crystal  symmetry  method  result
V₄Al₄₁  F-43m  DFT-r2SCAN  cell volume V (180 atoms) 2952 Å³
CdGa₂Se₂Te₂  C2  r2SCAN+D3(BJ)  unit cell volume 402.8 Å³; number of formula units Z 2
BaLaSiGe  Cmc21  MACE-MPA-0 (machine-learned potential)  cell volume V (16 atoms) 471.4 Å³; volume per atom 29.46 Å³
CsNaOsO₄  I-4  DFT-PBEsol  volume of the unit cell 322.3 Å³; number of atoms in the cell 14; volume per atom 23.02 Å³